We ran r²SCAN on trigonal KY$_{2}$SbSe$_{2}$ (space group P$\bar{3}$m1, trigonal) and found that its net magnetic moment per formula unit is 0.00 μB.

We ran r²SCAN on Ac2GaN3 (space group C2/c) and found that its net magnetic moment per formula unit is 0.00 μB.